Computed values

We ran GAM on TiWRhAl3 [No. 38] and found that its unit-cell volume is 177.7 Å³ and its number of atoms in the cell is 12.